Computed values

orthorhombic Mg$_2$HfO$_4$ (space group #55) by r2SCAN-L → cell volume V (Z = 2) 157.0 Å³, volume per atom 11.21 Å³